Calculated properties

Calculations on Zr$_{5}$Cd$_{3}$ (space group P4/mmm, No. 123) with r²SCAN yield a reflectance (450 nm) of 51 %, a reflectance (550 nm) of 54 %, a reflectance (633 nm) of 56 % and a reflectance (650 nm) of 57 %.
Calculations on Sr4AsP2 (space group I-42d) with r2SCAN+rVV10 yield a reflectance (450 nm) of 33 %, a reflectance (550 nm) of 20 %, a reflectance (633 nm) of 15 % and a reflectance (650 nm) of 14 %.
Calculations on Ni$_{2}$Cu$_{3}$Al$_{3}$ (space group P$\bar{6}$2m, No. 189) with r²SCAN yield a reflectance (450 nm) of 57 %, a reflectance (550 nm) of 58 %, a reflectance (633 nm) of 62 % and a reflectance (650 nm) of 61 %.
With r²SCAN, we obtain for YScAu$_{2}$Si$_{2}$ (space group P3m1, No. 156) a reflectance (450 nm) of 52 %, a reflectance (550 nm) of 56 %, a reflectance (633 nm) of 59 % and a reflectance (650 nm) of 59 %.
With r²SCAN, we obtain for ordered Ti$_{3}$Ga$_{0.5}$Al$_{0.5}$ (space group P$\bar{6}$m2, No. 187) a reflectance (450 nm) of 56 %, a reflectance (550 nm) of 57 %, a reflectance (633 nm) of 54 % and a reflectance (650 nm) of 53 %.
With r²SCAN, we obtain for PdAuZn5 (space group P4/mmm) a reflectance (450 nm) of 66 %, a reflectance (550 nm) of 76 %, a reflectance (633 nm) of 78 % and a reflectance (650 nm) of 79 %.
Calculations on CaCoGa$_{4}$ (space group Pmma, No. 51) with r²SCAN yield a reflectance (450 nm) of 57 %, a reflectance (550 nm) of 60 %, a reflectance (633 nm) of 61 % and a reflectance (650 nm) of 60 %.
With r²SCAN, we obtain for NaYbP$_{2}$S$_{6}$ (space group P$\bar{1}$, No. 2) a reflectance (450 nm) of 18 %, a reflectance (550 nm) of 16 %, a reflectance (633 nm) of 15 % and a reflectance (650 nm) of 15 %.
With r²SCAN, we obtain for La$_{2}$RuAl (space group P6$_{3}$cm, No. 185) a reflectance (450 nm) of 55 %, a reflectance (550 nm) of 53 %, a reflectance (633 nm) of 52 % and a reflectance (650 nm) of 52 %.
With r²SCAN, we obtain for Sr$_{2}$LaMg (space group P4mm, No. 99) a reflectance (450 nm) of 54 %, a reflectance (550 nm) of 61 %, a reflectance (633 nm) of 61 % and a reflectance (650 nm) of 62 %.
Calculations on Ti$_{2}$Pt$_{9}$Ge (space group P4/mmm, No. 123) with r²SCAN yield a reflectance (450 nm) of 64 %, a reflectance (550 nm) of 61 %, a reflectance (633 nm) of 59 % and a reflectance (650 nm) of 59 %.
Calculations on Zr$_{2}$Ni$_{2}$Cu (space group P4/mbm, No. 127) with r²SCAN yield a reflectance (450 nm) of 53 %, a reflectance (550 nm) of 55 %, a reflectance (633 nm) of 56 % and a reflectance (650 nm) of 58 %.
Calculations on Y$_{2}$Cu$_{2}$Ge$_{3}$ (space group Cmcm, No. 63) with r²SCAN yield a reflectance (450 nm) of 50 %, a reflectance (550 nm) of 51 %, a reflectance (633 nm) of 48 % and a reflectance (650 nm) of 48 %.
Calculations on NaCl-type thorium nitride with r²SCAN yield a reflectance (450 nm) of 14 %, a reflectance (550 nm) of 58 %, a reflectance (633 nm) of 67 % and a reflectance (650 nm) of 67 %.
Calculations on KYbS$_{2}$ (space group R$\bar{3}$m, No. 166) with r²SCAN yield a reflectance (450 nm) of 17 %, a reflectance (550 nm) of 12 %, a reflectance (633 nm) of 11 % and a reflectance (650 nm) of 11 %.
With r²SCAN, we obtain for La2Mg2Co (space group P4/mmm) a reflectance (450 nm) of 45 %, a reflectance (550 nm) of 52 %, a reflectance (633 nm) of 60 % and a reflectance (650 nm) of 62 %.
With r²SCAN, we obtain for ZrAl4C4 (space group P-3m1) a reflectance (450 nm) of 21 %, a reflectance (550 nm) of 23 %, a reflectance (633 nm) of 36 % and a reflectance (650 nm) of 37 %.
Calculations on SnBiSb (space group P3m1) with r2SCAN+rVV10 yield a reflectance (450 nm) of 93 %, a reflectance (550 nm) of 93 %, a reflectance (633 nm) of 93 % and a reflectance (650 nm) of 93 %.
With r2SCAN+rVV10, we obtain for Hf$_{2}$SbSe$_{6}$ (space group C2/m, No. 12) a reflectance (450 nm) of 33 %, a reflectance (550 nm) of 30 %, a reflectance (633 nm) of 36 % and a reflectance (650 nm) of 38 %.
Calculations on BiRhTe (space group Pmn2$_{1}$, No. 31) with r²SCAN yield a reflectance (450 nm) of 54 %, a reflectance (550 nm) of 53 %, a reflectance (633 nm) of 55 % and a reflectance (650 nm) of 55 %.
With r²SCAN, we obtain for Y2Ga2Ge (space group C2/m) a reflectance (450 nm) of 48 %, a reflectance (550 nm) of 49 %, a reflectance (633 nm) of 48 % and a reflectance (650 nm) of 48 %.
With r²SCAN, we obtain for Nb$_{4}$C$_{2}$SbS (space group P$\bar{6}$m2, No. 187) a reflectance (450 nm) of 47 %, a reflectance (550 nm) of 57 %, a reflectance (633 nm) of 62 % and a reflectance (650 nm) of 64 %.
Calculations on ZrPd2P2 (space group P-3m1) with r²SCAN yield a reflectance (450 nm) of 47 %, a reflectance (550 nm) of 43 %, a reflectance (633 nm) of 48 % and a reflectance (650 nm) of 49 %.
Calculations on C1 La2 Sn1 Y1 (space group P4/mmm, No. 123) with r²SCAN yield a reflectance (450 nm) of 43 %, a reflectance (550 nm) of 41 %, a reflectance (633 nm) of 42 % and a reflectance (650 nm) of 41 %.